Calculated properties

double perovskite CoO6OsSr2 (space group I4/m) by DFT (r2SCAN) => cell volume (Z = 2) 242.2 Å³
triclinic Br2Cl4Ge3 (space group P-1) by r2SCAN+rVV10 => cell volume 251.6 Å³, number of atoms in the cell 9, volume per atom 27.96 Å³
cubic europium (space group Im-3m) by revPBE => cell volume 90.18 Å³, number of atoms in the cell 2
hexagonal Cu3S5Zn2 (space group P63/mmc) by DFT (r2SCAN) => cell volume (20 atoms) 360.2 Å³
C6H8N10O10 (space group P-1) by r2SCAN+D3(BJ) (remark: doubtful: the cell isn't fully relaxed) => cell volume (34 atoms) 335.1 Å³
trigonal CdMnSe2 (space group P3m1) by PET-OMat-S (machine-learned potential) (remark: not the ground state) => cell volume (Z = 1) 111.1 Å³, volume per atom 27.77 Å³
tetragonal BiTe3 (space group P4/mmm) by PET-MAD-S 1.6 (machine-learned potential) => cell volume (4 atoms) 132.2 Å³
tetragonal As32Be8Cd7Si16Sr (space group I-4) by r2SCANh => cell volume 2757 Å³, number of atoms in the cell 128
1T-titanium diselenide by DFT (r2SCAN) => cell volume 69.36 Å³, number of atoms in the cell 3
monoclinic BiF7Zr (space group P21) by DFT (r2SCAN) => cell volume 296.1 Å³, number of formula units Z 2, volume per atom 16.45 Å³
auricupride (AuCu3) by DFT-PBE => cell volume 54.07 Å³, number of atoms in the cell 4
tetragonal Hg3Na2Y2 (space group P4mm) by r2SCAN+rVV10 => cell volume 370.4 Å³, number of atoms in the cell 14
tetragonal AgLa2Sn2 (space group P4/mbm) by PET-OMat-S (machine-learned potential) => cell volume (Z = 2) 291.6 Å³, volume per atom 29.16 Å³
SrH2 (space group Fm-3m) by r2SCAN+D4 => cell volume (12 atoms) 198.4 Å³, volume per atom 16.54 Å³
hexagonal close-packed palladium by DFT (r2SCAN) => cell volume (2 atoms) 30.10 Å³
cubic nickel trifluoride (space group Pm-3m) by DFT (r2SCAN) => cell volume 50.65 Å³, number of atoms in the cell 4, volume per atom 12.66 Å³
tetragonal Al3PSb2 (space group I-4m2) by DFT-PBE => cell volume (Z = 2) 321.5 Å³, volume per atom 26.79 Å³
chalcopyrite AgS2Tl by DFT (r2SCAN) => cell volume (16 atoms) 411.7 Å³
W2SiGe3 (space group Amm2) by hybrid DFT (HSE06) => cell volume 174.5 Å³, number of atoms in the cell 12
monoclinic CuS2Sm (space group P21/c) by DFT (r2SCAN) => cell volume (16 atoms) 309.3 Å³
TiCl3 (space group C2/c) by r2SCAN+D3(BJ) => cell volume (Z = 8) 726.3 Å³
Pd5In2Ge (space group Pbam) by DFT (r2SCAN) => cell volume (16 atoms) 258.9 Å³
IrB (space group P4/nmm) by DFT-PBEsol => cell volume (4 atoms) 42.12 Å³, volume per atom 10.53 Å³
orthorhombic BrCl3Fr3K (space group Amm2) by r2SCAN+rVV10 => cell volume 671.2 Å³, number of atoms in the cell 16